DFT results

r²SCAN+rVV10 predicts that RbNpI2Br6 (space group P-1) has a minimum neptunium–bromine bond distance d_min of 2.67 angstrom, a distance between nearest iodine atoms of 2.74 angstrom and a minimum rubidium–bromine bond distance d_min of 3.52 angstrom. r2SCAN meta-GGA predicts that tetragonal CuPd6As (space group #139) has a minimum palladium–arsenic bond distance d_min of 2.57 angstrom, a minimum palladium–copper bond distance d_min of 2.57 angstrom and a distance between nearest palladium atoms of 2.78 angstrom. r2SCAN meta-GGA gives K2CrPuS4 (space group P2/m) a minimum chromium–sulfur bond distance d_min of 2.52 angstrom, a minimum plutonium–sulfur bond distance d_min of 2.75 angstrom and a minimum potassium–sulfur bond distance d_min of 3.08 angstrom. r2SCAN meta-GGA gives orthorhombic Zn8Mg3La3 (space group #71) a distance between nearest zinc atoms of 2.51 angstrom, a minimum magnesium–zinc bond distance d_min of 2.72 angstrom and a minimum lanthanum–zinc bond distance d_min of 3.20 angstrom.